Computed values

crystal, space group, theory, remark, result
KNaTeCl6, P312, r²SCAN+rVV10, -, unit cell volume 269.6 Å³; number of formula units Z 1
Zr6SiBi2, P-62m, DFT (PBE), -, unit cell volume 203.8 Å³; number of formula units Z 1; volume per atom 22.65 Å³
zinc blende TaC, -, LAK, -, volume of the unit cell 114.1 Å³; number of atoms in the cell 8
FeCo3N (iron cobalt nitride), R-3m, MACE-MPA-0 (machine-learned potential), -, "unit cell volume (hexagonal axes, Z = 3) 154.4 Å³"
InCu3O2 (indium copper oxide), Cmce, DFT (PBEsol), -, unit cell volume 373.2 Å³; number of atoms in the cell 24
Ru2CoSi (ruthenium cobalt silicide), F-43m, HSEsol, -, conventional cell volume (Z = 4) 203.1 Å³; volume per atom 12.69 Å³
rock salt CaTe, Fm-3m, DFT (r2SCAN), -, cell volume V (8 atoms) 260.7 Å³
Y2NbTe2S, P-3m1, DFT (PBE), -, conventional cell volume 145.2 Å³; number of formula units Z 1
Nb5TiC6 (niobium titanium carbide), C2/m, DFT (PBEsol), -, unit cell volume (Z = 2) 260.1 Å³
Rb2Zn3O4 (rubidium zinc oxide), Iba2, r²SCAN+rVV10, -, unit cell volume (36 atoms) 527.8 Å³
Mg-Zr-Ti compound MgZr2Ti, P4/mmm, DFT (r2SCAN), -, unit cell volume 86.60 Å³; number of atoms in the cell 4
CdIn2HfO4, P-3m1, PBE+D3(BJ), -, unit-cell volume (8 atoms) 141.5 Å³; volume per atom 17.68 Å³
Mg2YPd2, I4/mmm, DFT (PBEsol), -, cell volume V (10 atoms) 197.2 Å³
Mg-La-Zn compound MgLaZn, P-62m, MACE-MPA-0 (machine-learned potential), -, volume of the conventional unit cell (Z = 3) 229.4 Å³
scheelite-type YTaO4, -, r²SCANh, -, volume of the conventional unit cell 294.2 Å³; number of atoms in the cell 24
Cu-Sn compound Cu2Sn, P-3m1, PET-OMAD-S (machine-learned potential), doubtful, conventional cell volume 92.42 Å³; number of atoms in the cell 6; volume per atom 15.40 Å³
MgHgZn2Te2Se2, P1, DFT (PBEsol), -, volume of the conventional unit cell 220.7 Å³; number of formula units Z 1; volume per atom 27.59 Å³
ZrTiGe2 (zirconium titanium germanide), Pmn21, r²SCAN+rVV10, -, volume of the unit cell 137.9 Å³; number of formula units Z 2
KGaPo2, I4/mcm, DFT (r2SCAN), -, unit cell volume (16 atoms) 561.0 Å³
ScGe2InTe5, P3m1, rev-vdW-DF2, -, unit cell volume (9 atoms) 260.8 Å³
MgRh2S4 (magnesium rhodium sulfide), Fd-3m, r²SCAN+rVV10, -, unit-cell volume 1025 Å³; number of formula units Z 8
La-Co-Al-Ga compound La2Co8AlGa, Immm, hybrid DFT (HSE06), -, unit-cell volume 400.4 Å³; number of formula units Z 2; volume per atom 16.68 Å³
Nb, Im-3m, DFT (LDA), -, unit-cell volume 34.03 Å³; number of atoms in the cell 2
Ba3MoWO9 (barium molybdenum tungsten oxide), R3c, PET-OMAD-S (machine-learned potential), -, unit cell volume (hexagonal axes) 1218 Å³; number of atoms in the cell 84; volume per atom 14.50 Å³
Mn2HfF8, C2/m, r²SCAN+U, -, unit-cell volume (Z = 2) 288.2 Å³
La-Al compound La3Al2, Imm2, DFT (r2SCAN), -, cell volume 292.9 Å³; number of atoms in the cell 10
Al, -, DFT (PBEsol), -, volume of the conventional unit cell (4 atoms) 64.92 Å³
CuMnO2 (copper manganese oxide), P-1, DFT (r2SCAN), -, unit cell volume 45.87 Å³; number of formula units Z 1
BaAc4NiS4 (barium actinium nickel sulfide), Pmmn, DFT (r2SCAN), -, conventional cell volume (Z = 4) 1152 Å³; volume per atom 28.81 Å³
CsRb2Na2SiP3, Cmce, LAK, -, conventional cell volume 2030 Å³; number of formula units Z 8; volume per atom 28.20 Å³
LuCo3B2 (lutetium cobalt boride), P6/mmm, DFT (r2SCAN), -, unit cell volume (Z = 1) 62.70 Å³
Y2GaHf3N3 (yttrium gallium hafnium nitride), Cmcm, DFT (r2SCAN), -, cell volume V 563.4 Å³; number of atoms in the cell 36; volume per atom 15.65 Å³